| crystal | space group | system | theory | remark | Seebeck coefficient at 900 K (doping 1e+18 per cm³) [μV/K] | Seebeck coefficient at 900 K (doping 1e+19 per cm³) [μV/K] | Seebeck coefficient at 900 K (doping 1e+20 per cm³) [μV/K] | Seebeck coefficient at 900 K (doping 1e+21 per cm³) [μV/K] |
|---|---|---|---|---|---|---|---|---|
| SrCaTi2O6 | Pmc21 | mobile electrons | HSE06 + spin-orbit coupling | - | -777 | -579 | -383 | -197 |
| ordered HfSe0.5S1.5 | P-3m1 | mobile electrons | r2SCAN + spin-orbit coupling | The undoped crystal's own electrons and holes change the coefficient by 10 μV/K or more up to 10¹⁸ per cm³ at 900 K, and the second set's often at heavier doping and lower temperature too. Those values hang on the gap, and on giving electrons and holes the same relaxation time. r2SCAN usually makes a gap too narrow. HSE06 gives these bands a gap of 1.44 eV | -558 | -491 | -310 | -170 |